Computed values

According to PET-OMat-S (machine-learned potential), hexagonal Y3AgZn3Si2 (P-62m, No. 189) has a volume of the unit cell of 177.5 Å³ and a number of atoms in the cell of 9.
At the HSE level, tetragonal TlAlSe2 (I4/mcm, No. 140) shows a volume of the unit cell of 428.5 Å³ and a number of formula units Z of 4.
At the r2SCAN+U level, monoclinic NbVO4 (C2, No. 5) shows a volume of the unit cell of 146.8 Å³, a number of atoms in the cell of 12 and a volume per atom of 12.23 Å³.
According to r²SCAN, CsZnGa6 (R-3m) has a volume of the unit cell (hexagonal axes, 48 atoms) of 1113 Å³ and a volume per atom of 23.18 Å³.
According to r²SCAN, triclinic LaY3Ag4Te8 (P1, No. 1) has a volume of the unit cell of 493.2 Å³ and a number of formula units Z of 1.
At the PET-OMAD-S (machine-learned potential) level, PbGe (F-43m) shows a volume of the unit cell of 252.8 Å³, a number of formula units Z of 4 and a volume per atom of 31.60 Å³.
According to SevenNet-l3i5 (machine-learned potential), orthorhombic TaPd3Rh5 (Imm2, No. 44) has a volume of the unit cell of 270.9 Å³ and a number of atoms in the cell of 18.
According to GGA-PBE, cubic Mg4Se3S (Pm-3m, No. 221) has a volume of the unit cell of 160.8 Å³ and a number of formula units Z of 1.
According to r²SCAN, KHgRhF6 (Imma) has a volume of the unit cell of 599.8 Å³ and a number of formula units Z of 4.
At the rVV10 level, tetragonal Re2Al (I4/mmm, No. 139) shows a volume of the unit cell (Z = 2) of 88.50 Å³.
At the LDA level, NiAs-type CrTe (P63/mmc, No. 194) shows a volume of the unit cell of 78.58 Å³ and a number of formula units Z of 2.
At the r2SCAN+U level, Ca4CoO5 (C2/m) shows a volume of the unit cell of 257.6 Å³ and a number of atoms in the cell of 20.
According to r²SCAN, monoclinic Cs2Rb2Ge2Ta2Si2O15 (C2, No. 5) has a volume of the unit cell (Z = 2) of 842.0 Å³.
According to r2SCAN+rVV10, rhombohedral PbHfN2 (R-3m, No. 166) has a volume of the unit cell (hexagonal axes) of 173.3 Å³, a number of formula units Z of 3 and a volume per atom of 14.44 Å³.
According to LDA, cubic NbW3 (Fm-3m, No. 225) has a volume of the unit cell (16 atoms) of 250.8 Å³.
At the GGA-PBEsol level, Cr2Nb2C3 (I4/mmm) shows a volume of the unit cell of 150.5 Å³ and a number of atoms in the cell of 14.
At the GGA-PBEsol level, YVO4 (I41/amd) shows a volume of the unit cell of 315.6 Å³, a number of atoms in the cell of 24 and a volume per atom of 13.15 Å³.
According to PET-OMAD-S (machine-learned potential), orthorhombic AlBNP (Pmc21, No. 26) has a volume of the unit cell of 91.94 Å³, a number of atoms in the cell of 8 and a volume per atom of 11.49 Å³.
At the r²SCAN level, KReO4(CO2) (C2) shows a volume of the unit cell of 382.0 Å³ and a number of atoms in the cell of 18.
At the r2SCAN+rVV10 level, rhombohedral Rh4Ge3Sb6Se3 (R-3, No. 148) shows a volume of the unit cell (hexagonal axes, 96 atoms) of 2162 Å³ and a volume per atom of 22.52 Å³.
According to r2SCAN+U, trigonal Li2WF6 (P-31m, No. 162) has a volume of the unit cell of 95.94 Å³ and a number of formula units Z of 1.
According to r²SCAN, rhombohedral Ti4Hg2InC3 (R3m, No. 160) has a volume of the unit cell (hexagonal axes, Z = 3) of 446.4 Å³.
According to PET-OMat-S (machine-learned potential), CoPtGeSi (Pmm2) has a volume of the unit cell of 55.59 Å³, a number of atoms in the cell of 4 and a volume per atom of 13.90 Å³.
At the GGA-PBEsol level, monoclinic Ba9TeSe2 (C2/m, No. 12) shows a volume of the unit cell of 1237 Å³ and a number of atoms in the cell of 24.
At the PET-OMat-S (machine-learned potential) level, HgPb3Te4 (Pm-3m) shows a volume of the unit cell (8 atoms) of 272.1 Å³.
At the GGA-PBE level, tetragonal Sc2O2Te (I4/mmm, No. 139) shows a volume of the unit cell (10 atoms) of 164.2 Å³.
According to r²SCAN, monoclinic InScAl2S6 (Cm, No. 8) has a volume of the unit cell (20 atoms) of 418.0 Å³.
According to GGA-PBE, monoclinic GeSi4 (Cm, No. 8) has a volume of the unit cell of 422.4 Å³, a number of formula units Z of 4 and a volume per atom of 21.12 Å³.
At the LDA level, monoclinic CaInAlCl2F4 (C2, No. 5) shows a volume of the unit cell (18 atoms) of 337.3 Å³.
According to PET-OMAD-S (machine-learned potential), RuAl2 (I4/mmm) has a volume of the unit cell of 81.99 Å³, a number of atoms in the cell of 6 and a volume per atom of 13.66 Å³.
At the GGA-PBEsol level, orthorhombic SrSiN2 (Cmce, No. 64) shows a volume of the unit cell (Z = 8) of 435.5 Å³.
At the r²SCAN level, orthorhombic MgFeGe (Pnnm, No. 58) shows a volume of the unit cell of 195.6 Å³ and a number of formula units Z of 4.